Computed values

bixbyite In2O3 in Ia-3, W on In's site next to interstitial H / r²SCAN / pair binding energy for W_In^3+ + H_i^1+ ⇌ (W_In-H_i)^4+ (positive = bound) -0.91 eV
Ag3P11 in Cm, electrons / r2SCAN with spin–orbit coupling (remark: The undoped crystal's own electrons and holes change the coefficient by 10 μV/K or more up to 10¹⁸ per cm³ at 900 K, and the second set's often at heavier doping and lower temperature too. Those values hang on the gap, and on giving electrons and holes the same relaxation time. r2SCAN usually makes a gap too narrow. HSE06 gives these bands a gap of 1.44 eV) / maximum S²σ/τ at 300 K 14 ×10¹⁰ W/(m K² s) / maximum S²σ/τ at 600 K 29 ×10¹⁰ W/(m K² s) / maximum S²σ/τ at 900 K 39 ×10¹⁰ W/(m K² s)
La4WAs2Te in P2/m / PET-MAD-S 1.6 (machine-learned potential) / bulk modulus B_0 53 GPa
intermetallic Sr2Au3In4Sn in P-4m2, No. 115 / r²SCAN / electronic DOS at the Fermi energy 0.39 per eV per atom
a-Al40O60, molybdenum on the aluminum site / HSE (remark: this method failed its lab check; a learned potential made the glass) / standard deviation of the thermodynamic transition level ε(+3/+2) with respect to the VBM, over sites 0.28 eV / standard deviation of the thermodynamic transition level ε(+2/+1) with respect to the VBM, over sites 0.24 eV / standard deviation of the thermodynamic transition level ε(+1/0) with respect to the VBM, over sites 0.28 eV / standard deviation of the thermodynamic transition level ε(0/-1) with respect to the VBM, over sites 0.73 eV
intermetallic Nb2Rh5Al in Pbam, No. 55 / r²SCAN / formation enthalpy -0.72 eV atom⁻¹
Sc2ZrB6 in P6/mmm / r²SCAN / average Bader volume of Sc 9.3 Å³ / average Bader volume of Zr 12.1 Å³ / average Bader volume of B 10.1 Å³
barium cerium oxide Ba2Ce3O8 in C2/m, No. 12 / HSE / calculated band gap 4.30 eV
C16H12N2O8Zn in Fdd2, No. 43 / r2SCAN+rVV10 / electron effective mass m_e* along the c direction 4.8 m0 / electron effective mass m_e* along the a direction 7.0 m0 / electron effective mass m_e* along the b direction 41 m0
zinc-blende gallium mononitride / GLLB-SC / conduction-band effective mass 0.18 m0; vs experiment: electron mass = 0.15 m_e (zincblende, band edge)
NaVO2F2 in P21, Cl on O's site, site 2a at 0.22 0.04 0.56 / HSE (remark: further charges may be stable) / (1+/0) thermodynamic transition level above the valence band edge 2.13 eV / (1+/0) thermodynamic transition level below the conduction band edge 1.73 eV
C15 YIr2, (110) face, outermost layer a half-occupied layer of Ir, subsurface YIr / r²SCAN / surface relaxation Δz of the outer Ir atoms (relative to the slab center, outward positive) -0.21 Å
ScInAlN3 in P3m1, at 2 GPa / r²SCAN / lattice constant a 3.120 Å / lattice constant c 7.623 Å / theoretical density 5.913 g/cm^3 / ⟨d_NN⟩ 2.171 Å / shortest bond length from In to its first coordination sphere 2.270 Å / maximum distance from In to its first-shell neighbors 2.304 Å
samarium ruthenium germanide Sm3Ru2Ge4 in C2/m, No. 12 / r²SCAN / unscreened plasma energy of the conduction electrons 2.79 eV / minimum unscreened plasma energy over polarizations 1.97 eV / energy of the lowest-lying plasmon 15.96 eV / solar absorptance of an opaque sample 48 % / luminous transmittance T_lum for a 10 nm thin film 29 % / hyperbolic window width 0.00 eV
intermetallic HfRh5Zn4 in P4/mmm, No. 123 / r²SCAN / electronic DOS at the Fermi energy 0.37 per eV per atom
Cu2SnS3 in Imm2 / PET-OMAD-S (machine-learned potential) / maximum zone-centre phonon frequency ω_max of the modelled cell 342.2 1/cm
rhodium silicide Rh4Si5 in P21/m, No. 11 / r²SCAN / Rh 4d orbital occupancy per atom 8.4 / E_F-referenced center of mass of the occupied Rh 4d partial DOS -3.57 eV / Si 3p orbital occupancy per atom 2.6 / E_F-referenced center of mass of the occupied Si 3p partial DOS -4.53 eV
intermetallic SrCa2MgNi in P4/mmm, No. 123 / r²SCAN / volume scaling exponent of the magnetic moment 0.49 / inverse volume compressibility 27.5 GPa
silver zinc phosphate (AgZnPO4) in P21, No. 4, missing oxygen atom, 2a site (0.23, 0.17, 0.68), in equilibrium with the host's decomposition products / r2SCAN with HSE06 band edges (remark: further charges may be stable) / E_f(q = +2, E_F = E_VBM) 0.23 eV / E_f(q = +1, E_F = E_VBM) 1.89 eV / E_f(q = 0, E_F = E_VBM) 3.20 eV
ordered ZnSn0.5Si0.5P2 in I-4, No. 82 / r²SCAN / bulk modulus B_0 82 GPa
intermetallic Ir2RhAl3 in Cmmm, No. 65, (001)-plane biaxial strain: +1% / SCAN+rVV10 / density of electronic states g(E) within roughly 0.2 eV on either side of the Fermi level 0.318 states/eV per atom / energy difference ΔE with respect to the unstrained lattice 3.567 meV/atom / ⟨σ_∥⟩ (tension positive) 4.326 GPa
a-Ge21Sb39Se40 / r2SCAN+rVV10 (remark: a learned potential made the glass; its conductivities tend to be high) / Cahill-Pohl minimum thermal conductivity at 300 K 0.31 W/m·K / Cahill-Pohl minimum thermal conductivity at high temperature 0.32 W/m·K / longitudinal sound speed c_L 2.60 km s⁻¹ / shear wave speed 1.43 km s⁻¹
LaPt2In in P63/mmc, (0001) surface, ending in half a plane of In over Pt / r²SCAN / surface relaxation Δz of the outer In atoms (relative to the slab center, outward positive) -0.05 Å
hafnium manganese nitride Hf4MnN2 in Cmcm, No. 63 / r²SCAN / absolute value of the spin moment μ_S at the Mn site (SOC included) 2.41 μB